{"compound": "Fe2GaO4", "space_group": "C2/c", "method": "r2SCAN+U", "C11 [GPa]": 288, "C12 [GPa]": 154, "C13 [GPa]": 158, "C22 [GPa]": 281, "C23 [GPa]": 151, "C33 [GPa]": 276}
{"compound": "monoclinic intermetallic Zr3Co4Ga2", "space_group": "C2/m", "method": "r2SCAN meta-GGA", "C44 [GPa]": 67.0, "C55 [GPa]": 41.1, "C66 [GPa]": 42.5, "C15 [GPa]": -15.2, "C25 [GPa]": 7.1, "C35 [GPa]": 10.4}
{"compound": "tetragonal intermetallic Co2Ni", "space_group": "I4/mmm", "method": "r2SCAN meta-GGA", "C11 [GPa]": 400, "C12 [GPa]": 89.4, "C13 [GPa]": 164, "C33 [GPa]": 288, "C44 [GPa]": 152, "C66 [GPa]": 57.8}
{"compound": "triclinic C2H10Ga2Ge4N2O12", "space_group": "P-1", "method": "r2SCAN+rVV10", "C45 [GPa]": -1.8, "C46 [GPa]": -10.1, "C56 [GPa]": 0.3}
{"compound": "Ba2TeSe2", "space_group": "I4/mmm", "method": "r2SCAN+rVV10", "remark": "elastically unstable", "C11 [GPa]": 74.2, "C12 [GPa]": 30.8, "C13 [GPa]": 1.4, "C33 [GPa]": 89.3, "C44 [GPa]": -3.6, "C66 [GPa]": 37.0}
{"compound": "fcc Tl", "method": "r2SCAN meta-GGA", "C11 [GPa]": 31.9, "C12 [GPa]": 32.9, "C44 [GPa]": 7.9}
{"compound": "monoclinic barium copper germanide Ba3Cu2Ge4", "space_group": "C2/m", "method": "r2SCAN meta-GGA", "C44 [GPa]": 31.0, "C55 [GPa]": 34.0, "C66 [GPa]": 31.9, "C15 [GPa]": -1.0, "C25 [GPa]": -5.9, "C35 [GPa]": -5.5}
{"compound": "monoclinic silver magnesium gallium telluride AgMgGaTe3", "space_group": "Cm", "method": "r2SCAN+rVV10 and r2SCAN", "C11 [GPa]": 73.1, "C12 [GPa]": 28.8, "C13 [GPa]": 35.4, "C22 [GPa]": 65.4, "C23 [GPa]": 34.7, "C33 [GPa]": 64.2}
{"compound": "tetragonal vanadium nickel ruthenium germanide VNiRuGe", "space_group": "I-4m2", "method": "r2SCAN meta-GGA", "C11 [GPa]": 286, "C12 [GPa]": 208, "C13 [GPa]": 194, "C33 [GPa]": 319, "C44 [GPa]": 66.6, "C66 [GPa]": 137}
{"compound": "monoclinic Y6SnSe3S2", "space_group": "C2/m", "method": "r2SCAN meta-GGA", "C11 [GPa]": 173, "C12 [GPa]": 26.7, "C13 [GPa]": 31.6, "C22 [GPa]": 136, "C23 [GPa]": 72.3, "C33 [GPa]": 132}
{"compound": "hexagonal intermetallic Sc3Rh2PtGa3", "space_group": "P-62m", "method": "r2SCAN meta-GGA", "remark": "elastically unstable", "C11 [GPa]": 147, "C12 [GPa]": 154, "C13 [GPa]": 123, "C33 [GPa]": 129, "C44 [GPa]": 53.8}
{"compound": "RuIrF6", "space_group": "R-3", "method": "r2SCAN meta-GGA", "C15 [GPa]": -3.5}
{"compound": "hexagonal hafnium manganese silicide HfMnSi", "space_group": "P-62m", "method": "r2SCAN meta-GGA", "C11 [GPa]": 252, "C12 [GPa]": 62.6, "C13 [GPa]": 103, "C33 [GPa]": 227, "C44 [GPa]": 125}
{"compound": "Sr2InRuO6", "space_group": "C2/m", "method": "r2SCAN meta-GGA", "C46 [GPa]": -4.7}
{"compound": "hexagonal strontium palladium gold antimonide Sr2PdAuSb2", "space_group": "P-6m2", "method": "r2SCAN+rVV10", "C11 [GPa]": 132, "C12 [GPa]": 75.3, "C13 [GPa]": 26.3, "C33 [GPa]": 70.9, "C44 [GPa]": 25.8}
{"compound": "hexagonal aluminum tantalum sulfide AlTa4S8", "space_group": "P6_3/mmc", "method": "r2SCAN meta-GGA", "C11 [GPa]": 229, "C12 [GPa]": 62.1, "C13 [GPa]": 41.5, "C33 [GPa]": 137, "C44 [GPa]": 50.4}
{"compound": "tetragonal intermetallic SrNiRuGa2", "space_group": "I-4m2", "method": "r2SCAN meta-GGA", "C11 [GPa]": 140, "C12 [GPa]": 44.9, "C13 [GPa]": 46.3, "C33 [GPa]": 83.8, "C44 [GPa]": 42.5, "C66 [GPa]": 48.6}
{"compound": "hexagonal titanium iron silicide Ti6FeSi2", "space_group": "P-62m", "method": "r2SCAN meta-GGA", "C11 [GPa]": 264, "C12 [GPa]": 88.9, "C13 [GPa]": 101, "C33 [GPa]": 208, "C44 [GPa]": 102}
{"compound": "monoclinic intermetallic Nb2Pd8Pt", "space_group": "C2/m", "method": "r2SCAN meta-GGA", "C44 [GPa]": 101, "C55 [GPa]": 57.5, "C66 [GPa]": 110, "C15 [GPa]": -17.0, "C25 [GPa]": 5.5, "C35 [GPa]": 20.2}
{"compound": "monoclinic strontium calcium oxide Sr5CaO6", "space_group": "C2/m", "method": "r2SCAN meta-GGA", "C46 [GPa]": 4.9}
{"compound": "Zn2PN3", "space_group": "Cmc21", "method": "r2SCAN meta-GGA", "C44 [GPa]": 107, "C55 [GPa]": 91.3, "C66 [GPa]": 95.3}
{"compound": "orthorhombic magnesium nickel boride MgNiB4", "space_group": "Cmmm", "method": "r2SCAN meta-GGA", "C44 [GPa]": 91.5, "C55 [GPa]": 70.8, "C66 [GPa]": 138}
{"compound": "monoclinic C12H6N4O2Zn", "space_group": "Pc", "method": "r2SCAN+rVV10 and r2SCAN", "C46 [GPa]": -11.3}
{"compound": "D022 NbPd3", "space_group": "I4/mmm", "method": "r2SCAN meta-GGA", "C11 [GPa]": 288, "C12 [GPa]": 195, "C13 [GPa]": 169, "C33 [GPa]": 311, "C44 [GPa]": 112, "C66 [GPa]": 118}